DFT results

Electron carriers in monoclinic V2O5 (C2/m) was studied in HSE06+SOC, where its thermopower S with 1e+18 carriers/cm³ at room temperature equals -654 μV K⁻¹, its thermopower S with 1e+19 carriers/cm³ at room temperature equals -456 μV K⁻¹, its thermopower S with 1e+20 carriers/cm³ at room temperature equals -263 μV K⁻¹ and its thermopower S with 1e+21 carriers/cm³ at room temperature equals -104 μV K⁻¹.
Holes in Ca4P2Se (Fd-3m) was studied in HSE06+SOC, where its thermopower S with 1e+18 carriers/cm³ at room temperature equals 816 μV K⁻¹, its thermopower S with 1e+19 carriers/cm³ at room temperature equals 618 μV K⁻¹, its thermopower S with 1e+20 carriers/cm³ at room temperature equals 419 μV K⁻¹ and its thermopower S with 1e+21 carriers/cm³ at room temperature equals 219 μV K⁻¹.
P-type transport in LiNbO3-type ZnGeO3 was studied in HSE06+SOC, where its thermopower S with 1e+18 carriers/cm³ at room temperature equals 738 μV K⁻¹, its thermopower S with 1e+19 carriers/cm³ at room temperature equals 540 μV K⁻¹, its thermopower S with 1e+20 carriers/cm³ at room temperature equals 342 μV K⁻¹ and its thermopower S with 1e+21 carriers/cm³ at room temperature equals 146 μV K⁻¹.
Electron carriers in monoclinic Pb2Te3 (C2/c) was studied in r2SCAN+SOC (remark: The undoped crystal's own electrons and holes change the coefficient by 10 μV/K or more up to 10¹⁹ per cm³ at 600 K and up to 10²⁰ at 900 K, and the second set's often at heavier doping and lower temperature too. Those values, of which some even have their sign reversed, hang on the gap, and on giving electrons and holes the same relaxation time. r2SCAN usually makes a gap too narrow. HSE06 gives these bands a gap of 0.42 eV), where its thermopower S with 1e+18 carriers/cm³ at room temperature equals -445 μV K⁻¹, its thermopower S with 1e+19 carriers/cm³ at room temperature equals -259 μV K⁻¹, its thermopower S with 1e+20 carriers/cm³ at room temperature equals -102 μV K⁻¹ and its thermopower S with 1e+21 carriers/cm³ at room temperature equals -32 μV K⁻¹.
Within HSE06+SOC, electron carriers in cristobalite-type BPO4 (I-4) is found to have a thermopower S with 1e+18 carriers/cm³ at room temperature of -418 μV K⁻¹, a thermopower S with 1e+19 carriers/cm³ at room temperature of -226 μV K⁻¹ and a thermopower S with 1e+20 carriers/cm³ at room temperature of -76 μV K⁻¹.
Electron carriers in orthorhombic Sr2SnTe3 (Immm) was studied in HSE06+SOC, where its thermopower S with 1e+18 carriers/cm³ at room temperature equals -487 μV K⁻¹, its thermopower S with 1e+19 carriers/cm³ at room temperature equals -291 μV K⁻¹, its thermopower S with 1e+20 carriers/cm³ at room temperature equals -110 μV K⁻¹ and its thermopower S with 1e+21 carriers/cm³ at room temperature equals -23 μV K⁻¹.
P-type transport in monoclinic SrYAuTe3 (P21/m) was studied in HSE06+SOC, where its thermopower S with 1e+18 carriers/cm³ at room temperature equals 391 μV K⁻¹, its thermopower S with 1e+19 carriers/cm³ at room temperature equals 204 μV K⁻¹, its thermopower S with 1e+20 carriers/cm³ at room temperature equals 75 μV K⁻¹ and its thermopower S with 1e+21 carriers/cm³ at room temperature equals 17 μV K⁻¹.
P-type transport in tetragonal Ba3Ti2O7 (I4/mmm) was studied in HSE06+SOC, where its thermopower S with 1e+18 carriers/cm³ at room temperature equals 785 μV K⁻¹, its thermopower S with 1e+19 carriers/cm³ at room temperature equals 587 μV K⁻¹, its thermopower S with 1e+20 carriers/cm³ at room temperature equals 390 μV K⁻¹ and its thermopower S with 1e+21 carriers/cm³ at room temperature equals 200 μV K⁻¹.
Within HSE06+SOC, holes in CsB3O5 (P212121) (remark: The holes are so heavy that they may hop rather than move in bands, which the calculation assumes) is found to have a thermopower S with 1e+18 carriers/cm³ at room temperature of 760 μV K⁻¹, a thermopower S with 1e+19 carriers/cm³ at room temperature of 562 μV K⁻¹, a thermopower S with 1e+20 carriers/cm³ at room temperature of 364 μV K⁻¹ and a thermopower S with 1e+21 carriers/cm³ at room temperature of 170 μV K⁻¹.
Within r2SCAN+SOC, holes in LaOSe (Cmce) (remark: The undoped crystal's own electrons and holes change the coefficient by 10 μV/K or more up to 10¹⁹ per cm³ at 900 K, and the second set's often at heavier doping and lower temperature too. Those values hang on the gap, and on giving electrons and holes the same relaxation time. r2SCAN usually makes a gap too narrow. HSE06 gives these bands a gap of 1.38 eV) is found to have a thermopower S with 1e+18 carriers/cm³ at room temperature of 522 μV K⁻¹, a thermopower S with 1e+19 carriers/cm³ at room temperature of 324 μV K⁻¹, a thermopower S with 1e+20 carriers/cm³ at room temperature of 132 μV K⁻¹ and a thermopower S with 1e+21 carriers/cm³ at room temperature of 17 μV K⁻¹.
P-type transport in monoclinic MoO3 (Pc) was studied in r2SCAN+SOC, where its thermopower S with 1e+18 carriers/cm³ at room temperature equals 715 μV K⁻¹, its thermopower S with 1e+19 carriers/cm³ at room temperature equals 518 μV K⁻¹, its thermopower S with 1e+20 carriers/cm³ at room temperature equals 329 μV K⁻¹ and its thermopower S with 1e+21 carriers/cm³ at room temperature equals 173 μV K⁻¹.
Within HSE06+SOC, electron carriers in orthorhombic LaOS (Cmce) is found to have a thermopower S with 1e+18 carriers/cm³ at room temperature of -678 μV K⁻¹, a thermopower S with 1e+19 carriers/cm³ at room temperature of -480 μV K⁻¹, a thermopower S with 1e+20 carriers/cm³ at room temperature of -287 μV K⁻¹ and a thermopower S with 1e+21 carriers/cm³ at room temperature of -116 μV K⁻¹.
P-type transport in alpha-GeTe (R3m) was studied in HSE06+SOC, where its thermopower S with 1e+18 carriers/cm³ at room temperature equals 465 μV K⁻¹, its thermopower S with 1e+19 carriers/cm³ at room temperature equals 270 μV K⁻¹, its thermopower S with 1e+20 carriers/cm³ at room temperature equals 110 μV K⁻¹ and its thermopower S with 1e+21 carriers/cm³ at room temperature equals 35 μV K⁻¹.
Within r2SCAN+SOC, p-type transport in cubic HfRuIrAl (F-43m) (remark: The undoped crystal's own electrons and holes change the coefficient by 10 μV/K or more up to 10¹⁹ per cm³ at 300 K, up to 10¹⁹ at 600 K and up to 10²⁰ at 900 K, and the second set's often at heavier doping and lower temperature too. Those values, of which some even have their sign reversed, hang on the gap, and on giving electrons and holes the same relaxation time. HSE06 gives these bands a gap of 0.49 eV) is found to have a thermopower S with 1e+18 carriers/cm³ at room temperature of 18 μV K⁻¹, a thermopower S with 1e+19 carriers/cm³ at room temperature of 106 μV K⁻¹ and a thermopower S with 1e+20 carriers/cm³ at room temperature of 54 μV K⁻¹.
Electron carriers in tetragonal Dy2CdGe2 (P4/mbm) was studied in r2SCAN+SOC (remark: The undoped crystal's own electrons and holes change the coefficient by 10 μV/K or more up to 10²¹ per cm³ at 300 K, up to 10²¹ at 600 K and up to 10²¹ at 900 K, and the second set's often at heavier doping and lower temperature too. Those values, of which some even have their sign reversed, hang on the overlap, and on giving electrons and holes the same relaxation time. r2SCAN can close a real gap. In the DFT code and without spin-orbit coupling, HSE06 gives these bands no gap), where its thermopower S with 1e+18 carriers/cm³ at room temperature equals 0 μV K⁻¹, its thermopower S with 1e+19 carriers/cm³ at room temperature equals 0 μV K⁻¹, its thermopower S with 1e+20 carriers/cm³ at room temperature equals 0 μV K⁻¹ and its thermopower S with 1e+21 carriers/cm³ at room temperature equals 2 μV K⁻¹.
P-type transport in rhombohedral Rb4CaBr6 (R-3c) was studied in HSE06+SOC (remark: The holes are so heavy that they may hop rather than move in bands, which the calculation assumes), where its thermopower S with 1e+18 carriers/cm³ at room temperature equals 610 μV K⁻¹, its thermopower S with 1e+19 carriers/cm³ at room temperature equals 413 μV K⁻¹, its thermopower S with 1e+20 carriers/cm³ at room temperature equals 224 μV K⁻¹ and its thermopower S with 1e+21 carriers/cm³ at room temperature equals 77 μV K⁻¹.
Electron carriers in trigonal LuCuS2 (P3m1) was studied in r2SCAN+SOC, where its thermopower S with 1e+18 carriers/cm³ at room temperature equals -604 μV K⁻¹, its thermopower S with 1e+19 carriers/cm³ at room temperature equals -407 μV K⁻¹, its thermopower S with 1e+20 carriers/cm³ at room temperature equals -220 μV K⁻¹ and its thermopower S with 1e+21 carriers/cm³ at room temperature equals -88 μV K⁻¹.
P-type transport in NaCl was studied in HSE06+SOC, where its thermopower S with 1e+18 carriers/cm³ at room temperature equals 687 μV K⁻¹, its thermopower S with 1e+19 carriers/cm³ at room temperature equals 489 μV K⁻¹, its thermopower S with 1e+20 carriers/cm³ at room temperature equals 295 μV K⁻¹ and its thermopower S with 1e+21 carriers/cm³ at room temperature equals 135 μV K⁻¹.
P-type transport in trigonal CaSiTeO6 (P312) was studied in HSE06+SOC (remark: The holes are so heavy that they may hop rather than move in bands, which the calculation assumes), where its thermopower S with 1e+18 carriers/cm³ at room temperature equals 826 μV K⁻¹, its thermopower S with 1e+19 carriers/cm³ at room temperature equals 628 μV K⁻¹, its thermopower S with 1e+20 carriers/cm³ at room temperature equals 429 μV K⁻¹ and its thermopower S with 1e+21 carriers/cm³ at room temperature equals 232 μV K⁻¹.
P-type transport in triclinic C8H8O4Zn (P-1) was studied in r2SCAN+SOC (remark: The holes are so heavy that they may hop rather than move in bands, which the calculation assumes), where its thermopower S with 1e+18 carriers/cm³ at room temperature equals 718 μV K⁻¹, its thermopower S with 1e+19 carriers/cm³ at room temperature equals 520 μV K⁻¹, its thermopower S with 1e+20 carriers/cm³ at room temperature equals 322 μV K⁻¹ and its thermopower S with 1e+21 carriers/cm³ at room temperature equals 120 μV K⁻¹.
Within r2SCAN+SOC, p-type transport in monoclinic Ag2SiF6 (C2/m) (remark: The holes are so heavy that they may hop rather than move in bands, which the calculation assumes) is found to have a thermopower S with 1e+18 carriers/cm³ at room temperature of 837 μV K⁻¹, a thermopower S with 1e+19 carriers/cm³ at room temperature of 639 μV K⁻¹, a thermopower S with 1e+20 carriers/cm³ at room temperature of 441 μV K⁻¹ and a thermopower S with 1e+21 carriers/cm³ at room temperature of 250 μV K⁻¹.
P-type transport in orthorhombic HgCdOSe (Pca21) was studied in r2SCAN+SOC (remark: The undoped crystal's own electrons and holes change the coefficient by 10 μV/K or more up to 10²⁰ per cm³ at 300 K, up to 10²¹ at 600 K and up to 10²¹ at 900 K, and the second set's often at heavier doping and lower temperature too. Those values, of which some even have their sign reversed, hang on the overlap, and on giving electrons and holes the same relaxation time. r2SCAN can close a real gap. HSE06 gives these bands a gap of 0.16 eV), where its thermopower S with 1e+18 carriers/cm³ at room temperature equals -36 μV K⁻¹, its thermopower S with 1e+19 carriers/cm³ at room temperature equals -20 μV K⁻¹, its thermopower S with 1e+20 carriers/cm³ at room temperature equals 96 μV K⁻¹ and its thermopower S with 1e+21 carriers/cm³ at room temperature equals 90 μV K⁻¹.
Within r2SCAN+SOC, p-type transport in monoclinic BaAs2 (Pc) (remark: The undoped crystal's own electrons and holes change the coefficient by 10 μV/K or more up to 10¹⁹ per cm³ at 600 K and up to 10²⁰ at 900 K, and the second set's often at heavier doping and lower temperature too. Those values, of which some even have their sign reversed, hang on the gap, and on giving electrons and holes the same relaxation time. r2SCAN usually makes a gap too narrow. HSE06 gives these bands a gap of 0.82 eV) is found to have a thermopower S with 1e+18 carriers/cm³ at room temperature of 658 μV K⁻¹, a thermopower S with 1e+19 carriers/cm³ at room temperature of 460 μV K⁻¹, a thermopower S with 1e+20 carriers/cm³ at room temperature of 267 μV K⁻¹ and a thermopower S with 1e+21 carriers/cm³ at room temperature of 93 μV K⁻¹.
P-type transport in triclinic CeHf7O16 (P-1) was studied in r2SCAN+SOC, where its thermopower S with 1e+18 carriers/cm³ at room temperature equals 691 μV K⁻¹, its thermopower S with 1e+19 carriers/cm³ at room temperature equals 493 μV K⁻¹, its thermopower S with 1e+20 carriers/cm³ at room temperature equals 294 μV K⁻¹ and its thermopower S with 1e+21 carriers/cm³ at room temperature equals 84 μV K⁻¹.
Within r2SCAN+SOC, p-type transport in chalcopyrite LiAlTe2 is found to have a thermopower S with 1e+18 carriers/cm³ at room temperature of 441 μV K⁻¹, a thermopower S with 1e+19 carriers/cm³ at room temperature of 256 μV K⁻¹, a thermopower S with 1e+20 carriers/cm³ at room temperature of 130 μV K⁻¹ and a thermopower S with 1e+21 carriers/cm³ at room temperature of 55 μV K⁻¹.
Within HSE06+SOC, electron carriers in tetragonal Cd2TeSe (P-4m2) is found to have a thermopower S with 1e+18 carriers/cm³ at room temperature of -209 μV K⁻¹ and a thermopower S with 1e+19 carriers/cm³ at room temperature of -70 μV K⁻¹.
Within HSE06+SOC, electron carriers in tetragonal Cs2HgF4 (I4/mmm) is found to have a thermopower S with 1e+18 carriers/cm³ at room temperature of -424 μV K⁻¹, a thermopower S with 1e+19 carriers/cm³ at room temperature of -232 μV K⁻¹ and a thermopower S with 1e+20 carriers/cm³ at room temperature of -80 μV K⁻¹.
Electron carriers in tetragonal Be2SeS (P-4m2) was studied in r2SCAN+SOC, where its thermopower S with 1e+18 carriers/cm³ at room temperature equals -359 μV K⁻¹, its thermopower S with 1e+19 carriers/cm³ at room temperature equals -174 μV K⁻¹ and its thermopower S with 1e+20 carriers/cm³ at room temperature equals -57 μV K⁻¹.
Within HSE06+SOC, holes in AgCuCdSiS4 (I-4) is found to have a thermopower S with 1e+18 carriers/cm³ at room temperature of 614 μV K⁻¹, a thermopower S with 1e+19 carriers/cm³ at room temperature of 419 μV K⁻¹, a thermopower S with 1e+20 carriers/cm³ at room temperature of 239 μV K⁻¹ and a thermopower S with 1e+21 carriers/cm³ at room temperature of 102 μV K⁻¹.
Within HSE06+SOC, electrons in Sr2AgCuSe2F2 (P-4m2) is found to have a thermopower S with 1e+18 carriers/cm³ at room temperature of -335 μV K⁻¹, a thermopower S with 1e+19 carriers/cm³ at room temperature of -154 μV K⁻¹ and a thermopower S with 1e+20 carriers/cm³ at room temperature of -43 μV K⁻¹.
Electron carriers in trigonal Ag6Mo2O7ClF3 (P3m1) was studied in HSE06+SOC, where its thermopower S with 1e+18 carriers/cm³ at room temperature equals -486 μV K⁻¹, its thermopower S with 1e+19 carriers/cm³ at room temperature equals -291 μV K⁻¹, its thermopower S with 1e+20 carriers/cm³ at room temperature equals -119 μV K⁻¹ and its thermopower S with 1e+21 carriers/cm³ at room temperature equals -22 μV K⁻¹.
Within r2SCAN+SOC, electron carriers in monoclinic LaY3Sc4O12 (Pm) is found to have a thermopower S with 1e+18 carriers/cm³ at room temperature of -643 μV K⁻¹, a thermopower S with 1e+19 carriers/cm³ at room temperature of -445 μV K⁻¹, a thermopower S with 1e+20 carriers/cm³ at room temperature of -253 μV K⁻¹ and a thermopower S with 1e+21 carriers/cm³ at room temperature of -99 μV K⁻¹.